Task: estimate the HSE06 + SOC result for valence-band holes in CdZnTe2 (Cm).
Answer: Seebeck coefficient at 600 K (doping 1e+18 per cm³) 550 μV/K, Seebeck coefficient at 600 K (doping 1e+19 per cm³) 354 μV/K, Seebeck coefficient at 600 K (doping 1e+20 per cm³) 175 μV/K and Seebeck coefficient at 600 K (doping 1e+21 per cm³) 56 μV/K

Task: estimate the r2SCAN + SOC result for valence-band holes in rhombohedral BaTiO3.
Answer: Seebeck coefficient at 600 K (doping 1e+18 per cm³) 820 μV/K, Seebeck coefficient at 600 K (doping 1e+19 per cm³) 621 μV/K, Seebeck coefficient at 600 K (doping 1e+20 per cm³) 423 μV/K and Seebeck coefficient at 600 K (doping 1e+21 per cm³) 227 μV/K

Q: What does r2SCAN + SOC give for electrons in MoTe2 (P-6m2) (remark: The undoped crystal's own electrons and holes change the coefficient by 10 μV/K or more up to 10¹⁹ per cm³ at 900 K, and the second set's often at heavier doping and lower temperature too. Those values hang on the gap, and on giving electrons and holes the same relaxation time. r2SCAN usually makes a gap too narrow. HSE06 gives these bands a gap of 1.17 eV)?
A: The Seebeck coefficient at 600 K (doping 1e+18 per cm³) is -702 μV/K, the Seebeck coefficient at 600 K (doping 1e+19 per cm³) is -506 μV/K, the Seebeck coefficient at 600 K (doping 1e+20 per cm³) is -311 μV/K and the Seebeck coefficient at 600 K (doping 1e+21 per cm³) is -138 μV/K.

Q: What does HSE06 + SOC give for valence-band holes in RbNaLi6Si2O8 (C2/m) (remark: The holes are so heavy that they may hop rather than move in bands, which the calculation assumes)?
A: The Seebeck coefficient at 600 K (doping 1e+18 per cm³) is 778 μV/K, the Seebeck coefficient at 600 K (doping 1e+19 per cm³) is 580 μV/K, the Seebeck coefficient at 600 K (doping 1e+20 per cm³) is 381 μV/K and the Seebeck coefficient at 600 K (doping 1e+21 per cm³) is 183 μV/K.

Q: What does r2SCAN + SOC give for holes in C12H12CdCl2N2O2 (P-1)?
A: The Seebeck coefficient at 600 K (doping 1e+18 per cm³) is 742 μV/K, the Seebeck coefficient at 600 K (doping 1e+19 per cm³) is 543 μV/K, the Seebeck coefficient at 600 K (doping 1e+20 per cm³) is 345 μV/K and the Seebeck coefficient at 600 K (doping 1e+21 per cm³) is 147 μV/K.

Task: estimate the HSE06 + SOC result for valence-band holes in Rb3Cd2Cl7 (I4/mmm).
Answer: Seebeck coefficient at 600 K (doping 1e+18 per cm³) 760 μV/K, Seebeck coefficient at 600 K (doping 1e+19 per cm³) 562 μV/K, Seebeck coefficient at 600 K (doping 1e+20 per cm³) 362 μV/K and Seebeck coefficient at 600 K (doping 1e+21 per cm³) 156 μV/K

Q: What does r2SCAN + SOC give for valence-band holes in gamma-Sr3WO6 (remark: The holes are so heavy that they may hop rather than move in bands, which the calculation assumes)?
A: The Seebeck coefficient at 600 K (doping 1e+18 per cm³) is 784 μV/K, the Seebeck coefficient at 600 K (doping 1e+19 per cm³) is 586 μV/K, the Seebeck coefficient at 600 K (doping 1e+20 per cm³) is 388 μV/K and the Seebeck coefficient at 600 K (doping 1e+21 per cm³) is 189 μV/K.

Task: estimate the HSE06 + SOC result for valence-band holes in Y3BiO7 (P-1).
Answer: Seebeck coefficient at 600 K (doping 1e+18 per cm³) 768 μV/K, Seebeck coefficient at 600 K (doping 1e+19 per cm³) 570 μV/K, Seebeck coefficient at 600 K (doping 1e+20 per cm³) 372 μV/K and Seebeck coefficient at 600 K (doping 1e+21 per cm³) 181 μV/K

Q: What does r2SCAN + SOC give for electrons in UN2 (Fm-3m) (remark: The undoped crystal's own electrons and holes change the coefficient by 10 μV/K or more up to 10¹⁹ per cm³ at 600 K and up to 10²⁰ at 900 K, and the second set's often at heavier doping and lower temperature too. Those values, of which some even have their sign reversed, hang on the gap, and on giving electrons and holes the same relaxation time. r2SCAN usually makes a gap too narrow. HSE06 gives these bands a gap of 1.35 eV)?
A: The Seebeck coefficient at 600 K (doping 1e+18 per cm³) is -347 μV/K, the Seebeck coefficient at 600 K (doping 1e+19 per cm³) is -596 μV/K, the Seebeck coefficient at 600 K (doping 1e+20 per cm³) is -410 μV/K and the Seebeck coefficient at 600 K (doping 1e+21 per cm³) is -224 μV/K.

Q: What does r2SCAN + SOC give for free carriers (electrons) in BaBiVO5 (P-1)?
A: The Seebeck coefficient at 600 K (doping 1e+18 per cm³) is -746 μV/K, the Seebeck coefficient at 600 K (doping 1e+19 per cm³) is -548 μV/K, the Seebeck coefficient at 600 K (doping 1e+20 per cm³) is -350 μV/K and the Seebeck coefficient at 600 K (doping 1e+21 per cm³) is -152 μV/K.

Task: estimate the HSE06 + SOC result for free carriers (electrons) in SrSeO3 (P21/m).
Answer: Seebeck coefficient at 600 K (doping 1e+18 per cm³) -715 μV/K, Seebeck coefficient at 600 K (doping 1e+19 per cm³) -517 μV/K, Seebeck coefficient at 600 K (doping 1e+20 per cm³) -322 μV/K and Seebeck coefficient at 600 K (doping 1e+21 per cm³) -142 μV/K

Q: What does r2SCAN + SOC give for free carriers (electrons) in ZrSe2S (P21/m) (remark: The undoped crystal's own electrons and holes change the coefficient by 10 μV/K or more up to 10¹⁹ per cm³ at 900 K, and the second set's often at heavier doping and lower temperature too. Those values hang on the gap, and on giving electrons and holes the same relaxation time. r2SCAN usually makes a gap too narrow. HSE06 gives these bands a gap of 1.25 eV)?
A: The Seebeck coefficient at 600 K (doping 1e+18 per cm³) is -622 μV/K, the Seebeck coefficient at 600 K (doping 1e+19 per cm³) is -432 μV/K, the Seebeck coefficient at 600 K (doping 1e+20 per cm³) is -239 μV/K and the Seebeck coefficient at 600 K (doping 1e+21 per cm³) is -94 μV/K.

Task: estimate the HSE06 + SOC result for valence-band holes in Sr2AlSiP (P21/m).
Answer: Seebeck coefficient at 600 K (doping 1e+18 per cm³) 512 μV/K, Seebeck coefficient at 600 K (doping 1e+19 per cm³) 320 μV/K, Seebeck coefficient at 600 K (doping 1e+20 per cm³) 145 μV/K and Seebeck coefficient at 600 K (doping 1e+21 per cm³) 41 μV/K

Task: estimate the r2SCAN + SOC result for holes in CaB2S4 (Cccm).
Answer: Seebeck coefficient at 600 K (doping 1e+18 per cm³) 659 μV/K, Seebeck coefficient at 600 K (doping 1e+19 per cm³) 461 μV/K, Seebeck coefficient at 600 K (doping 1e+20 per cm³) 267 μV/K and Seebeck coefficient at 600 K (doping 1e+21 per cm³) 98 μV/K

Task: estimate the HSE06 + SOC result for free carriers (electrons) in BiAl2Se4 (P4/nnc).
Answer: Seebeck coefficient at 600 K (doping 1e+18 per cm³) -693 μV/K, Seebeck coefficient at 600 K (doping 1e+19 per cm³) -495 μV/K, Seebeck coefficient at 600 K (doping 1e+20 per cm³) -295 μV/K and Seebeck coefficient at 600 K (doping 1e+21 per cm³) -85 μV/K

Task: estimate the r2SCAN + SOC result for valence-band holes in BiSe2 (C2/m) (remark: The undoped crystal's own electrons and holes change the coefficient by 10 μV/K or more up to 10¹⁸ per cm³ at 600 K and up to 10¹⁹ at 900 K, and the second set's often at heavier doping and lower temperature too. Those values hang on the gap, and on giving electrons and holes the same relaxation time. r2SCAN usually makes a gap too narrow. HSE06 gives these bands a gap of 0.70 eV).
Answer: Seebeck coefficient at 600 K (doping 1e+18 per cm³) 490 μV/K, Seebeck coefficient at 600 K (doping 1e+19 per cm³) 369 μV/K, Seebeck coefficient at 600 K (doping 1e+20 per cm³) 195 μV/K and Seebeck coefficient at 600 K (doping 1e+21 per cm³) 84 μV/K

Task: estimate the HSE06 + SOC result for free carriers (electrons) in SrAg2SnS4 (I222).
Answer: Seebeck coefficient at 600 K (doping 1e+18 per cm³) -432 μV/K, Seebeck coefficient at 600 K (doping 1e+19 per cm³) -240 μV/K and Seebeck coefficient at 600 K (doping 1e+20 per cm³) -85 μV/K

Task: estimate the HSE06 + SOC result for valence-band holes in Ca3GeO (Pnma).
Answer: Seebeck coefficient at 600 K (doping 1e+18 per cm³) 475 μV/K, Seebeck coefficient at 600 K (doping 1e+19 per cm³) 286 μV/K, Seebeck coefficient at 600 K (doping 1e+20 per cm³) 137 μV/K and Seebeck coefficient at 600 K (doping 1e+21 per cm³) 51 μV/K

Task: estimate the r2SCAN + SOC result for free carriers (electrons) in CsDyS2 (R-3m).
Answer: Seebeck coefficient at 600 K (doping 1e+18 per cm³) -603 μV/K, Seebeck coefficient at 600 K (doping 1e+19 per cm³) -405 μV/K, Seebeck coefficient at 600 K (doping 1e+20 per cm³) -215 μV/K and Seebeck coefficient at 600 K (doping 1e+21 per cm³) -70 μV/K

Task: estimate the r2SCAN + SOC result for free carriers (electrons) in monoclinic HfO2 (P21/c).
Answer: Seebeck coefficient at 600 K (doping 1e+18 per cm³) -679 μV/K, Seebeck coefficient at 600 K (doping 1e+19 per cm³) -481 μV/K, Seebeck coefficient at 600 K (doping 1e+20 per cm³) -287 μV/K and Seebeck coefficient at 600 K (doping 1e+21 per cm³) -122 μV/K

Q: What does r2SCAN + SOC give for valence-band holes in AgCSO3F3 (R-3)?
A: The Seebeck coefficient at 600 K (doping 1e+18 per cm³) is 740 μV/K, the Seebeck coefficient at 600 K (doping 1e+19 per cm³) is 542 μV/K, the Seebeck coefficient at 600 K (doping 1e+20 per cm³) is 343 μV/K and the Seebeck coefficient at 600 K (doping 1e+21 per cm³) is 143 μV/K.

Task: estimate the HSE06 + SOC result for free carriers (electrons) in triclinic Mg2B2O5.
Answer: Seebeck coefficient at 600 K (doping 1e+18 per cm³) -490 μV/K, Seebeck coefficient at 600 K (doping 1e+19 per cm³) -295 μV/K and Seebeck coefficient at 600 K (doping 1e+20 per cm³) -122 μV/K

Task: estimate the r2SCAN + SOC result for free carriers (electrons) in CaLa2PdO6 (P21/c).
Answer: Seebeck coefficient at 600 K (doping 1e+18 per cm³) -802 μV/K, Seebeck coefficient at 600 K (doping 1e+19 per cm³) -603 μV/K, Seebeck coefficient at 600 K (doping 1e+20 per cm³) -406 μV/K and Seebeck coefficient at 600 K (doping 1e+21 per cm³) -212 μV/K

Q: What does HSE06 + SOC give for free carriers (electrons) in Sc2GeO5 (C2/c)?
A: The Seebeck coefficient at 600 K (doping 1e+18 per cm³) is -547 μV/K, the Seebeck coefficient at 600 K (doping 1e+19 per cm³) is -351 μV/K and the Seebeck coefficient at 600 K (doping 1e+20 per cm³) is -169 μV/K.